DFT results

Within OFR2, YCo3Ni2 (space group P6/mmm, no. 191) (parallel (FM) spin order) is found to have a N(E) within ~0.2 eV of EF of 1.161 states/eV per atom, a near-EF spin polarization of -70.64 % and a largest single-site spin moment (m_max) of 1.525 μ_B.
Within r²SCAN+SOC, PdAu2Al6 (space group Immm, no. 71) is found to have a N(E) within ~0.2 eV of EF of 0.319 states/eV per atom.
Within HSE06, V2Ir3Mg (space group P4/mmm, no. 123) is found to have a N(E) within ~0.2 eV of EF of 0.650 states/eV per atom.
the Co2Ni3 (110) surface (space group I4/mmm, no. 139) (6.9 Å slab) was studied in PBEsol, where its N(E) within ~0.2 eV of EF equals 1.236 states/eV per atom, its near-EF spin polarization equals -73.71 % and its largest single-site spin moment (m_max) equals 1.908 μ_B.